RbFe(CO₃)₂ in R3̄ by DFT (r2SCAN) => volume of the unit cell (hexagonal axes) 390.9 Å³, number of formula units Z 3
BaZnSbTe4 in Pnnm by DFT (r2SCAN) => volume of the unit cell 1083 Å³, number of formula units Z 4, volume per atom 38.67 Å³